Simulation summary

compound	space group	system	functional	result
Ti-Au-Cu-Zn compound TiAuCuZn	No. 216	-	rMS-RPBEl	V/N 14.8 Å³/atom
4H-silicon carbide	No. 186	diffusion of interstitial Be, 2+ charge state	r2SCAN meta-GGA	energy barrier for migration within the (0 0 1) plane 1.93 eV; upper bound on the 3D migration barrier 2.57 eV
hexagonal Ni₆TbGe₄	P6̄m2	-	r²SCAN, harmonic	lowest Γ-point optical phonon frequency (r2SCAN, negative if imaginary) 77 cm-1; largest vibrational wavenumber at the Brillouin-zone centre (r2SCAN, LO shift omitted) 280 cm-1; lowest r2SCAN vibrational frequency among modes that double the unit cell (negative for an imaginary mode) 58 cm-1; wavenumber of the largest imaginary mode at the r²SCAN level (written as negative, 0 if absent) 0 cm-1; phonon cutoff frequency from r2SCAN 303 cm-1; average phonon frequency ⟨ω⟩ calculated with r2SCAN 178 cm-1
radium lanthanum hydride RaLa$_{2}$H$_{8}$	No. 71	-	r²SCAN shifted to the HSE06 gap	theoretical absorption onset energy minus bandgap 0.46 eV; E$_{onset}$ (direct absorption, α = 10/μm) 3.12 eV; α$_{dir}$(589 nm) 0.00 per μm; η$_{max}$ of an ideal 0.5 μm thick solar cell (direct transitions only) 4.4 %
Zr$_{2}$V$_{2}$CN$_{3}$	No. 65	on the lattice of Ti2V2CN3	DFT (PBEsol)	electronic DOS in a window of about ±0.2 eV centered on the Fermi energy 0.481 states/eV per atom
La-Rh-Pd-Sn compound La$_{3}$Rh$_{2}$PdSn$_{3}$	No. 189	-	r2SCAN meta-GGA	shear elastic modulus 39.4 GPa; tensile modulus 104 GPa; Poisson ratio (ν) 0.32; crystallographic density D$_{x}$ 8.60 g/cm³; B 95.9 GPa; universal elastic anisotropy (A$_{U}$) 0.11
C$_{4}$H$_{4}$O$_{2}$	No. 2	-	r²SCAN+rVV10 shifted to the HSE06 gap	E$_{onset}$ (direct absorption, α = 1/μm) 5.31 eV; theoretical absorption onset energy minus bandgap 0.15 eV; E$_{onset}$ (direct absorption, α = 10/μm) 5.52 eV; α$_{dir}$(589 nm) 0.00 per μm; η$_{max}$ of an ideal 0.5 μm thick solar cell (direct transitions only) 0.0 %
Ra4SnBi	P4/mmm	-	r2SCAN meta-GGA	V/N 53.9 Å³/atom
barium copper arsenide BaCu$_{3}$As$_{2}$	No. 12	-	r2SCAN meta-GGA	unscreened Drude plasma energy 3.01 eV; lowest bare plasma energy over all polarisations 1.99 eV; lowest plasmon energy ħω_pl 12.91 eV; solar absorptance α$_{s}$ (opaque) 59 %; T$_{vis}$ of a 10 nm film 36 %; width of the photon-energy range with hyperbolic dispersion 0.00 eV
bismuth manganese osmium oxide BiMn$_{2}$OsO$_{8}$	No. 65	-	r²SCAN+U	average Bader volume per Bi atom 13.9 Å3; average Bader volume per Mn atom 8.2 Å3; average Bader volume per Os atom 10.2 Å3; average Bader volume per O atom 12.1 Å3
strontium vanadium oxide SrV$_{4}$O$_{10}$	No. 2	-	r²SCAN+U	mean on-site interatomic force constant (IFC) for Sr 87 N/m; mean on-site interatomic force constant (IFC) for V 535 N/m; mean on-site interatomic force constant (IFC) for O 239 N/m
Ba4Bi3ZnO12	Im-3m	-	r2SCAN meta-GGA	Fermi-level density of states g(E$_{F}$) in the presence of SOC 0.07 per eV per atom
Fe-Pd-Pt-Ag compound FePdPtAg	No. 99	-	r2SCAN meta-GGA	Ag 4d orbital occupancy per atom 9.8; E$_{F}$-referenced center of mass of the occupied Ag 4d partial DOS -4.34 eV
Ir-Pd-Ni compound IrPd$_{3}$Ni	No. 8	-	DFT (PBEsol)	magnetization M 0.18 μB/atom
In6Sb2SeS3	Amm2	-	DFT (PBEsol)	theoretical electronic band gap 0.00 eV
Y-Rh-Ga-Al compound YRhGaAl$_{4}$	No. 123	-	r2SCAN meta-GGA	L* 77; colour parameter a* 1; CIE b* -1; C* 2
Ba-Sr-Cu compound Ba$_{3}$SrCu$_{2}$	No. 12	-	r²SCAN+rVV10	elastic constant C$_{46}$ -1.9 GPa
Ba-Co-Ga compound BaCo$_{2}$Ga$_{5}$	No. 71	-	r2SCAN meta-GGA	elastic constant C$_{44}$ 32.9 GPa; elastic constant C$_{55}$ 30.6 GPa; elastic constant C$_{66}$ 61.2 GPa
rhodium silicide Rh$_{3}$Si$_{4}$	No. 62	-	DFT (PBEsol)	a-axis plasma energy 1.9 eV; plasma frequency along the b axis 4.3 eV; c-axis plasma frequency 2.9 eV
thallium tantalum sulfide Tl$_{3}$TaS$_{4}$	No. 217	(100)-oriented surface	r2SCAN meta-GGA	surface formation energy 0.19 J/m2
Cs4CdF6	R-3c	-	r2SCAN meta-GGA	average Bader volume per Cs atom 35.2 Å3; average Bader volume per Cd atom 13.9 Å3; average Bader volume per F atom 16.6 Å3
zinc tin oxide ZnSn$_{2}$O$_{5}$	No. 63	-	AMSET (on r²SCAN's bands)	μ$_{e}$ in the photodiode 104.6 cm²/Vs; photodiode hole mobility μ$_{h}$ 7.1 cm²/Vs
Ba-Zn-Bi compound Ba$_{3}$Zn$_{2}$Bi$_{4}$	No. 12	-	r²SCAN+rVV10	Fermi-level density of states g(E$_{F}$) in the presence of SOC 0.15 per eV per atom
LaYBC$_{2}$	No. 107	-	r2SCAN meta-GGA	B–C nearest-neighbor distance 1.47 Å; Y–C nearest-neighbor distance 2.34 Å; La–C nearest-neighbor distance 2.53 Å